First-principles data

BiCsS4Si (P21/c)
functional: r2SCAN+rVV10
convex hull distance ΔE_hull: 0.0 meV/atom
cohesive energy (E_coh): 3.89 eV atom⁻¹
D_calc: 4.24 g cm⁻³
SOC-corrected formation energy: -0.919 eV atom⁻¹
expt.: density 4.225 g/cm³ (monoclinic, 153 K, from X-ray cell)

I3KTi (P1)
functional: r2SCAN+U+rVV10
convex hull distance ΔE_hull: 23 meV/atom
D_calc: 4.05 g cm⁻³
SOC-corrected formation energy: -1.250 eV atom⁻¹